First-principles data

Compound, Space group, Theory, Electronic specific-heat coefficient γ [mJ/(mol K²)]
ZrNbRu, I4mm, PBEsol+DMFT, 3.111